DFT results

With DFT (LDA), we obtain for C2Cl4S2 in P21/c a theoretical minimum direct energy gap of 2.758 eV.
With hybrid DFT (HSE06), we obtain for Ba2LaBiO6 in R-3, No. 148 a theoretical minimum direct energy gap of 3.987 eV. In the lab, Ba2LaBiO6 (monoclinic double perovskite, C2/m) shows an optical gap of 1.77 eV (powder, diffuse reflectance).
Calculations on LiScPb2O6 in R3, No. 146 (-0.8% uniaxial strain along [11-20]) with hybrid DFT (HSE06) yield a theoretical minimum direct energy gap of 2.275 eV.
Calculations on tetragonal BaTiO3 in P4mm, No. 99 (-1.2% uniaxial strain along [110]) with hybrid DFT (HSE06) yield a theoretical minimum direct energy gap of 3.560 eV. Experiment gives unstrained BaTiO3 (P4mm) a smallest direct gap of 3.05 eV (298 K, optical absorption).
With HSE06+D3(BJ), we obtain for ZnSb2Te in R3m a theoretical minimum direct energy gap of 0.514 eV.
With hybrid DFT (HSE06), we obtain for B2GaAl2N5 in I-4m2, No. 119 a theoretical minimum direct energy gap of 4.434 eV.
Calculations on Ag2O3 in Fdd2, No. 43 (-1% biaxial strain in the (100) plane) with OFR2 yield a theoretical minimum direct energy gap of 0.692 eV.
With GLLB-SC, we obtain for SrCF in C2/m, No. 12 (-1.5% biaxial strain in the (001) plane) a theoretical minimum direct energy gap of 6.724 eV.
With hybrid DFT (HSE06), we obtain for In3Ga2AlN6 in P3m1, No. 156 a theoretical minimum direct energy gap of 1.266 eV.
Calculations on the (10-10) surface of YPo in Fm-3m (5.1 Å film) with DFT (r2SCAN) yield a theoretical minimum direct energy gap of 0.592 eV.
Calculations on Mg3ZnO4 in P3m1, No. 156 (+1.5% biaxial strain in the (0001) plane, other dimensions held) with DFT (r2SCAN) yield a theoretical minimum direct energy gap of 2.626 eV.
Calculations on rock-salt CaO in Fm-3m (+5.4% shear strain between [110] and [001]) with B3LYP yield a theoretical minimum direct energy gap of 5.950 eV, an elastic strain energy of 10.54 meV per atom and a shearing stress of 4.326 GPa. Measurements on unstrained CaO (NaCl type, Fm-3m) find a smallest direct gap of 6.88 eV (single crystal, 2 K, direct gap at X point).
With M06-2X, we obtain for alpha-Bi2Te3 a theoretical minimum direct energy gap of 3.271 eV. As measured, Bi2Te3 (R-3m) has a smallest direct gap of 0.18 eV.
With GW (G0W0 from r2SCAN), we obtain for NaBrF2 in P63/mmc (at 4 GPa) a theoretical minimum direct energy gap of 5.169 eV.
Calculations on a 2D form of PtS2Cl2 in C2/m, No. 12 (1 layer) with rVV10 yield a theoretical minimum direct energy gap of 0.814 eV.
With evGW@r2SCAN, we obtain for Mg2AgAlTe4 in I-42m, No. 121 (-1% biaxial strain in the (100) plane) a theoretical minimum direct energy gap of 3.310 eV.